Calculated properties

CaAs2O6 (P-31m), temperature: 300
functional: HSE06
BTE-calculated κ_latt in the direction of easiest heat flow at 300 K (DFT-HSE06): 23.19 W/(m K)
average isotopically pure lattice thermal conductivity at 300 K (BTE, HSE06): 18.15 W/(m K)
relative contribution of four-phonon processes to the scattering of heat-carrying modes at 300 K, from the Boltzmann transport equation with HSE06: 3.7 %
MFP below which phonons contribute 50% of κ_lat at 300 K (HSE06, BTE): 39.1 nm
phonon thermal conductivity along a at 300 K from the BTE with HSE06 force constants: 23.19 W/(m K)
lattice thermal conductivity along the b axis at 300 K from the Boltzmann transport equation with HSE06: 23.19 W/(m K)

monoclinic Ag2 Br4 F2 Ru1 (C2/m)
functional: r2SCAN+rVV10
EFG Vzz (Br): 26.6 ×10²¹ V/m²
ηQ(Br): 0.34
Br quadrupolar coupling magnitude: 198 MHz
highest Br NQR frequency: 101 MHz
EFG Vzz (F): 11.5 ×10²¹ V/m²
ηQ(F): 0.06

monoclinic Ce1 Cu2 Na2 S4 (C2/m)
functional: r2SCAN
b-axis hole effective mass: 0.49 mₑ
mh* (22° from c): 14 mₑ
effective mass of holes in a direction inclined at 16° to [101]: 36 mₑ

monoclinic Cu2SiS3 (Cc)
functional: r2SCAN
lattice thermal conductivity along the a axis at 300 K from the Boltzmann transport equation with r2SCAN: 4.90 W/(m K)
lattice thermal conductivity along the b axis at 300 K (BTE, r2SCAN): 4.23 W/(m K)
κL along c at 300 K (r2SCAN-BTE): 4.70 W/(m K)
phonon mean free path at 50% cumulative lattice thermal conductivity at 300 K (BTE, r2SCAN): 122.5 nm
mean κ_lat at 300 K with no phonon–isotope scattering (r2SCAN phonon BTE): 4.56 W/(m K)
relative weight of four-phonon processes in the scattering of heat-conducting phonons at 300 K (r2SCAN Boltzmann transport): 13.2 %
lab value: thermal conductivity 1.2 W/(m K) (low-temperature allotrope, polycrystal, 298 K)

monoclinic Ni3 S16 Ta4 (C2/m), neutral S vacancy defect (VS), S-rich chemical potentials, position 4i, (x, y, z) = (0.43, 0, 0.31)
functional: r2SCAN+rVV10
remark: Another defect let the crystal relax to a form that is 6 meV per atom lower, so the crystal may be unstable, though in a metal so small a gain may come from the sampling of k-points
formation energy before relaxation: 1.16 eV

trigonal Br6 Na1 Np1 Tl1 (P-31c)
functional: r2SCAN+rVV10
electron effective mass: 17.00 mₑ

orthorhombic B1 Ca2 F1 N2 (Pnma), (2 1 0) slab, N-terminated, with F beneath, from the bulk band edges
functional: r2SCAN
surface IP: 4.49 eV

rhombohedral Ga4 Hg1 P4 Se1 (R3m), Mg incorporated on the Ga sublattice (MgGa), Wyckoff site 3a, x = 0, y = 0, z = 0.59
functional: HSE06
transition level ε(0/−) measured from the VBM: 0.05 eV
transition level ε(0/−) measured down from the CBM: 1.58 eV

tetragonal Ga4 La9 (I4/m)
functional: r2SCAN
worst-axis ρ0λ: 40.8 ×10⁻¹⁶ Ω m²

tetragonal As1 Ba2 Bi1 Ca2 O1 (I4mm)
functional: r2SCAN+rVV10
square root of the per-axis mean-square displacement (MSD) of Ba at 298 K: 0.107 angstrom
square root of the per-axis mean-square displacement (MSD) of Ca at 298 K: 0.097 angstrom
square root of the per-axis mean-square displacement (MSD) of Bi at 298 K: 0.092 angstrom
square root of the per-axis mean-square displacement (MSD) of As at 298 K: 0.098 angstrom
square root of the per-axis mean-square displacement (MSD) of O at 298 K: 0.100 angstrom

tetragonal Ni1 Pd2 (I4/mmm), (1 0 0) slab, 4.1 Å thick layer
functional: PBEsol+DMFT
largest local d moment surviving at long times in the paramagnet: 0.910 μ_B
maximum instantaneous local moment of a d shell: 1.077 μ_B

orthorhombic GeS (Pnma), F on S's site
functional: DD-RSH-CAM
transition level ε(+/−) measured from the VBM: 1.12 eV
transition level ε(+/−) measured down from the CBM: 0.53 eV

tetragonal Mo3 Ta5 (P4/mmm)
functional: MACE-MPA-0 (machine-learned potential)
softest optical mode frequency at q = 0 (negative if unstable): 47.53 cm⁻¹

monoclinic As4 Co2 Hf1 Pd2 Zr2 (Pm)
functional: r2SCAN
formation energy from the elements: -0.80 eV/atom

hexagonal Ga3 Mg3 Ni1 Pd2 (P-62m)
functional: r2SCAN
L* value: 85
CIELAB a*: 1
yellowness (b*): 12
chroma in the CIE L*a*b* colour space: 12

CeSiO4 (I41/amd)
functional: r2SCAN shifted to the HSE06 gap
direct absorption onset at α = 1 μm⁻¹: 3.23 eV
computed optical absorption onset relative to Eg: 0.04 eV
direct absorption onset at α = 10 μm⁻¹: 3.29 eV
α at 589 nm (direct transitions only): 0.00 per μm
maximum theoretical PV efficiency for a 0.5-micrometer-thick absorber (direct absorption only): 2.6 %